First-principles data

1. CdOsBr6 (C2/m): r²SCAN+rVV10 shifted to the HSE06 gap theoretical onset above band gap 0.08 eV, onset of direct absorption at 10 per μm 2.27 eV, direct absorption at 589 nm 1.0 per μm, efficiency of an ideal solar cell 0.5 μm thick by direct absorption 23.9 %
2. ZnPdTeO6 (P-31c, #163): r²SCAN+rVV10 bulk modulus 155 GPa